Simulation summary

Al4GeO8 [C2/m], n-type carriers by HSE06 + spin-orbit coupling -> absolute Seebeck coefficient S(T = 600 K) at doping level N = 1e+18 cm⁻³ -472 μV K⁻¹, absolute Seebeck coefficient S(T = 600 K) at doping level N = 1e+19 cm⁻³ -277 μV K⁻¹, absolute Seebeck coefficient S(T = 600 K) at doping level N = 1e+20 cm⁻³ -109 μV K⁻¹
NaCl-type LaSb, hole transport by HSE06 + spin-orbit coupling -> absolute Seebeck coefficient S(T = 600 K) at doping level N = 1e+18 cm⁻³ -20 μV K⁻¹, absolute Seebeck coefficient S(T = 600 K) at doping level N = 1e+19 cm⁻³ -20 μV K⁻¹, absolute Seebeck coefficient S(T = 600 K) at doping level N = 1e+20 cm⁻³ -14 μV K⁻¹, absolute Seebeck coefficient S(T = 600 K) at doping level N = 1e+21 cm⁻³ 51 μV K⁻¹
ThGeTe [I4/mmm], electrons by HSE06 + spin-orbit coupling -> absolute Seebeck coefficient S(T = 600 K) at doping level N = 1e+18 cm⁻³ -10 μV K⁻¹, absolute Seebeck coefficient S(T = 600 K) at doping level N = 1e+19 cm⁻³ -12 μV K⁻¹, absolute Seebeck coefficient S(T = 600 K) at doping level N = 1e+20 cm⁻³ -26 μV K⁻¹, absolute Seebeck coefficient S(T = 600 K) at doping level N = 1e+21 cm⁻³ -53 μV K⁻¹
CdBe2Se3 [Fdd2], hole transport by r2SCAN + spin-orbit coupling -> absolute Seebeck coefficient S(T = 600 K) at doping level N = 1e+18 cm⁻³ 600 μV K⁻¹, absolute Seebeck coefficient S(T = 600 K) at doping level N = 1e+19 cm⁻³ 404 μV K⁻¹, absolute Seebeck coefficient S(T = 600 K) at doping level N = 1e+20 cm⁻³ 222 μV K⁻¹, absolute Seebeck coefficient S(T = 600 K) at doping level N = 1e+21 cm⁻³ 80 μV K⁻¹